film of hexagonal Nd (0001) on orthorhombic YCuS$_{2}$ (100); r2SCAN+rVV10; smallest cross-interface atomic separation: 2.70 Å; interface dipole Δ: -0.66 eV
Fm-3m Al(100) on Fm-3m LiI(100); r2SCAN+rVV10; smallest cross-interface atomic separation: 3.69 Å; interface dipole Δ: 0.411 eV
film of SiO$_{2}$ (101) (I$\bar{4}$2d) on rhombohedral Ga$_{2}$O$_{3}$ (0001); r2SCAN+rVV10; smallest cross-interface atomic separation: 1.63 Å
film of fcc Cu (111) on orthorhombic BaGeO$_{3}$ (001); r2SCAN+rVV10; smallest cross-interface atomic separation: 2.03 Å; interface dipole Δ: 2.10 eV
film of β-Mg$_{2}$V$_{2}$O$_{7}$ (001) on cubic Y$_{3}$Al$_{5}$O$_{12}$ (110); r2SCAN+rVV10; smallest cross-interface atomic separation: 1.79 Å
film of hexagonal Zr$_{5}$Si$_{3}$ (10$\bar{1}$0) on tetragonal HgCdTe$_{2}$ (100) [zincblende (110)]; r2SCAN+rVV10; smallest cross-interface atomic separation: 2.88 Å; interface dipole Δ: -0.89 eV
film of trigonal Ni$_{2}$In$_{3}$ (10$\bar{1}$0) on hexagonal AlN (10$\bar{1}$0); r2SCAN+rVV10; smallest cross-interface atomic separation: 1.97 Å; interface dipole Δ: 0.0200 eV
Fd-3m YIr2(111) on Pnma BaCO3(100); r2SCAN+rVV10; smallest cross-interface atomic separation: 2.02 Å
film of tetragonal TiAl$_{3}$ (001) on orthorhombic Sr$_{2}$Ta$_{2}$O$_{7}$ (010); r2SCAN+rVV10; smallest cross-interface atomic separation: 1.95 Å; interface dipole Δ: 1.09 eV
film of B$_{27}$-TiB (001) on rock-salt MgO (100); r2SCAN+rVV10; smallest cross-interface atomic separation: 2.04 Å; interface dipole Δ: 1.39 eV
C2/m CuAl(11-2) on F-43m BN(110); r2SCAN+rVV10; smallest cross-interface atomic separation: 2.00 Å; interface dipole Δ: -0.53 eV
Pn-3m SiC2N4(111) on P63/mmc Sc2O2S(0001); r2SCAN+rVV10; smallest cross-interface atomic separation: 1.64 Å
film of trigonal GeO$_{2}$ (10$\bar{1}$0) on tetragonal La$_{2}$Pd$_{2}$O$_{5}$ (110); r2SCAN+rVV10; smallest cross-interface atomic separation: 1.76 Å; interface dipole Δ: 2.93 eV
film of cubic TaN (100) on hexagonal CdSe (10$\bar{1}$0); r2SCAN+rVV10; smallest cross-interface atomic separation: 2.67 Å; interface dipole Δ: -1.80 eV
film of fcc Cu (111) on trigonal MgBr$_{2}$ (0001); r2SCAN+rVV10; smallest cross-interface atomic separation: 3.16 Å; interface dipole Δ: 0.853 eV
film of cubic TiN (100) on tetragonal PdS (001); r2SCAN+rVV10; smallest cross-interface atomic separation: 1.98 Å; interface dipole Δ: -2.42 eV
film of fcc Ni (110) on rhombohedral GaF$_{3}$ (10$\bar{1}$4); r2SCAN+rVV10; smallest cross-interface atomic separation: 1.89 Å; interface dipole Δ: -3.63 eV
film of hexagonal Hf (0001) on tetragonal HgCdTe$_{2}$ (001) [zincblende (100)]; r2SCAN+rVV10; smallest cross-interface atomic separation: 2.76 Å; interface dipole Δ: 0.42 eV
film of orthorhombic IrSi (101) on cubic TiN (100); r2SCAN+rVV10; smallest cross-interface atomic separation: 1.89 Å; contact potential difference Φ(IrSi) − Φ(TiN): 2.37 eV
film of tetragonal Pb$_{2}$ZrTiO$_{6}$ (100) [perovskite (110)] on orthorhombic Sr$_{2}$Ta$_{2}$O$_{7}$ (010); r2SCAN+rVV10; smallest cross-interface atomic separation: 2.38 Å
film of cubic LuRh$_{2}$ (110) on orthorhombic FeP$_{2}$ (010); r2SCAN+rVV10; smallest cross-interface atomic separation: 2.20 Å; interface dipole Δ: -1.51 eV
film of cubic Ca (110) on hexagonal SrAgP (10$\bar{1}$0); r2SCAN+rVV10; smallest cross-interface atomic separation: 2.77 Å; interface dipole Δ: -0.370 eV
film of rhombohedral Ni$_{3}$Se$_{2}$ (01$\bar{1}$2) on cubic InP (110); r2SCAN+rVV10; smallest cross-interface atomic separation: 2.24 Å; interface dipole Δ: 0.26 eV
film of hexagonal TaS$_{2}$ (0001) on rhombohedral ZnSnF$_{6}$ (01$\bar{1}$2); r2SCAN+rVV10; smallest cross-interface atomic separation: 2.92 Å; interface dipole Δ: -0.0518 eV